Task: estimate the r²SCAN+rVV10 result for K3Ce2TiS6 (potassium cerium titanium sulfide) in #12.
Answer: band centre from the valence band top (filled shells, Ti 3d) -2.69 eV, electrons per atom (filled shells, S 3p) 4.9 and band centre from the valence band top (filled shells, S 3p) -3.30 eV

Q: What does r²SCAN+rVV10 give for RbCeTiSe4 (rubidium cerium titanium selenide) in #11?
A: The band centre from the valence band top (filled shells, Ti 3d) is -2.58 eV, the electrons per atom (filled shells, Se 4p) is 4.6 and the band centre from the valence band top (filled shells, Se 4p) is -2.47 eV.

Q: What does r2SCAN give for LuAgSe2 (lutetium silver selenide) in #19?
A: The band centre from the valence band top (filled shells, Se 4p) is -2.84 eV.

Q: What does r²SCAN+rVV10 give for RbTl4Br2Cl3 in #71?
A: The band centre from the valence band top (filled shells, Br 4p) is -1.85 eV, the electrons per atom (filled shells, Cl 3p) is 5.6 and the band centre from the valence band top (filled shells, Cl 3p) is -2.15 eV.

Task: estimate the r²SCAN+rVV10 result for RbGa2I8 (rubidium gallium iodide) in #12.
Answer: band centre from the valence band top (filled shells, I 5p) -1.68 eV

Q: What does r²SCAN+rVV10 give for AcH2I in #164?
A: The band centre from the valence band top (filled shells, I 5p) is -1.30 eV.

Q: What does r²SCAN+rVV10 give for RbYbFeSe3 (rubidium ytterbium iron selenide) in #63?
A: The band centre from the valence band top (filled shells, Fe 3d) is -4.14 eV, the electrons per atom (filled shells, Se 4p) is 4.8 and the band centre from the valence band top (filled shells, Se 4p) is -2.94 eV.

Q: What does r²SCAN+rVV10 give for Ba3InSb3 in Cmce?
A: The band centre from the valence band top (filled shells, Sb 5s) is -8.34 eV, the electrons per atom (filled shells, Sb 5p) is 4.5 and the band centre from the valence band top (filled shells, Sb 5p) is -1.31 eV.

Task: estimate the r²SCAN+rVV10 result for Tl3Nd2TbTe6 (thallium neodymium terbium telluride) in #12.
Answer: band centre from the valence band top (filled shells, Te 5s) -11.12 eV, electrons per atom (filled shells, Te 5p) 4.5 and band centre from the valence band top (filled shells, Te 5p) -2.60 eV

Task: estimate the r²SCAN+rVV10 result for RbTlTcCl6 (rubidium thallium technetium chloride) in #163.
Answer: band centre from the valence band top (filled shells, Tc 4d) -2.86 eV, electrons per atom (filled shells, Cl 3p) 5.4 and band centre from the valence band top (filled shells, Cl 3p) -2.14 eV

Task: estimate the r²SCAN+rVV10 result for ordered GeTe0.8S0.2 in #44.
Answer: band centre from the valence band top (filled shells, Te 5p) -3.45 eV, electrons per atom (filled shells, S 3p) 4.4 and band centre from the valence band top (filled shells, S 3p) -3.85 eV

Q: What does r²SCAN+rVV10 give for Hg3AsSe4Br in #186?
A: The band centre from the valence band top (filled shells, Se 4p) is -2.42 eV, the electrons per atom (filled shells, Br 4p) is 5.7 and the band centre from the valence band top (filled shells, Br 4p) is -1.73 eV.

Q: What does r²SCAN+rVV10 give for Mg2Ga2Te5 (magnesium gallium telluride) in #164?
A: The band centre from the valence band top (filled shells, Te 5p) is -2.45 eV.

Task: estimate the r2SCAN result for CuCrZrS4 in P2/m.
Answer: band centre from the valence band top (filled shells, S 3p) -3.76 eV

Task: estimate the r²SCAN+rVV10 result for Bi3SeCl7 in P3m1.
Answer: band centre from the valence band top (filled shells, Cl 3p) -2.04 eV

Q: What does r2SCAN give for BaAgScS3 (barium silver scandium sulfide) in #11?
A: The band centre from the valence band top (filled shells, S 3p) is -2.58 eV.

Task: estimate the r2SCAN result for RbLu2CuSeS3 in Cmcm.
Answer: band centre from the valence band top (filled shells, Cu 3d) -2.01 eV, electrons per atom (filled shells, Se 4p) 4.9, band centre from the valence band top (filled shells, Se 4p) -2.98 eV, electrons per atom (filled shells, S 3p) 4.9 and band centre from the valence band top (filled shells, S 3p) -3.35 eV

Task: estimate the r²SCAN+rVV10 result for RbAuPSeS2 in C2/m.
Answer: band centre from the valence band top (filled shells, Se 4p) -1.62 eV, electrons per atom (filled shells, S 3p) 4.6 and band centre from the valence band top (filled shells, S 3p) -3.11 eV

Task: estimate the r²SCAN+U+rVV10 result for Fe2GeI8 in #12.
Answer: band centre from the valence band top (filled shells, I 5p) -1.76 eV

Task: estimate the r²SCAN+rVV10 result for CeCd2I8 (cerium cadmium iodide) in #12.
Answer: band centre from the valence band top (filled shells, I 5p) -1.66 eV

Task: estimate the r²SCAN+rVV10 result for Tl2CdZnBr6 in P1.
Answer: band centre from the valence band top (filled shells, Zn 3d) -5.95 eV, electrons per atom (filled shells, Br 4p) 5.5 and band centre from the valence band top (filled shells, Br 4p) -1.66 eV

Task: estimate the r2SCAN result for PdPaS3 (palladium protactinium sulfide) in #14.
Answer: band centre from the valence band top (filled shells, S 3p) -3.70 eV

Task: estimate the r²SCAN+rVV10 result for Ba2TeSe4 in #11.
Answer: band centre from the valence band top (filled shells, Se 4p) -1.72 eV

Task: estimate the r²SCAN+U result for K2UI2Cl4 in #12.
Answer: band centre from the valence band top (filled shells, I 5p) -1.08 eV, electrons per atom (filled shells, Cl 3p) 5.4 and band centre from the valence band top (filled shells, Cl 3p) -2.73 eV

Task: estimate the r²SCAN+rVV10 result for Cm2SeCl4 in #15.
Answer: band centre from the valence band top (filled shells, Cl 3p) -2.95 eV

Task: estimate the r2SCAN result for Ag8Sb5As3S16 in P1.
Answer: band centre from the valence band top (filled shells, As 4s) -10.71 eV, electrons per atom (filled shells, As 4p) 2.8, electrons per atom (filled shells, S 3p) 4.6 and band centre from the valence band top (filled shells, S 3p) -3.19 eV

Task: estimate the r²SCAN+rVV10 result for CsPbHgBr3 (cesium lead mercury bromide) in #12.
Answer: band centre from the valence band top (filled shells, Hg 5d) -4.93 eV, electrons per atom (filled shells, Br 4p) 5.5 and band centre from the valence band top (filled shells, Br 4p) -1.95 eV

Q: What does r²SCAN+U+rVV10 give for MnInCl6 (manganese indium chloride) in #5?
A: The band centre from the valence band top (filled shells, Cl 3p) is -2.30 eV.